First-principles data

rhombohedral Sb<sub>2</sub>Se<sub>2</sub>Te in R3m, rhombohedral, ultrathin sheet, 2 layers
functional: PET-OMat-S+D3(BJ) (machine-learned potential)
cleavage energy E<sub>cl</sub>: 0.4 J/m2